DFT results

calcium nickel osmium oxide Ca$_2$NiOsO$_6$ (P2$_1$/c); r²SCAN; modulus of elasticity in shear: 60 GPa; E-modulus: 160 GPa
alpha-hafnium diantimonide; r²SCAN; modulus of elasticity in shear: 54 GPa; E-modulus: 134 GPa
Lu$_2$O$_4$ (C2/m); r²SCAN; modulus of elasticity in shear: 77.9 GPa; E-modulus: 203 GPa; Poisson ratio: 0.31; crystal density: 9.47 g cm⁻³; bulk modulus (K): 173 GPa; universal anisotropy: 0.60
intermetallic Zr$_6$CoAu$_2$ (P-62m); r²SCAN; modulus of elasticity in shear: 27.0 GPa; E-modulus: 75.4 GPa; Poisson ratio: 0.40; crystal density: 9.13 g cm⁻³; bulk modulus (K): 123 GPa; universal anisotropy: 0.16
LiIn2N2 (P63/mmc); r²SCAN; modulus of elasticity in shear: 57 GPa; E-modulus: 145 GPa
Ti$_8$C$_4$N$_3$ (C2/m); r²SCAN; modulus of elasticity in shear: 181 GPa; E-modulus: 438 GPa
intermetallic Fe$_2$MnAl (Amm2); r²SCAN; modulus of elasticity in shear: 71 GPa; E-modulus: 184 GPa
neodymium cobalt silicide NdCoSi$_3$ (I4mm); r²SCAN; modulus of elasticity in shear: 76.6 GPa; E-modulus: 191 GPa; Poisson ratio: 0.25; crystal density: 5.88 g cm⁻³; bulk modulus (K): 126 GPa; universal anisotropy: 0.01
C$_{11}$H$_{15}$BF$_2$ (P-1); r²SCAN+rVV10; modulus of elasticity in shear: 5.5 GPa; E-modulus: 14.5 GPa; Poisson ratio: 0.31; crystal density: 1.38 g cm⁻³; bulk modulus (K): 12.3 GPa; universal anisotropy: 7.6
CoAlSi (F-43m); r²SCAN; modulus of elasticity in shear: 61.5 GPa; E-modulus: 163 GPa; Poisson ratio: 0.33; crystal density: 4.67 g cm⁻³; bulk modulus (K): 160 GPa; universal anisotropy: 0.03
AlLi$_3$B$_6$C$_6$ (P-31m); r²SCAN+rVV10; modulus of elasticity in shear: 127 GPa; E-modulus: 308 GPa
intermetallic Hf$_2$Ni$_3$PdAl$_2$ (P3m1); r²SCAN; modulus of elasticity in shear: 67.2 GPa; E-modulus: 178 GPa; Poisson ratio: 0.32; crystal density: 9.67 g cm⁻³; bulk modulus (K): 167 GPa; universal anisotropy: 0.07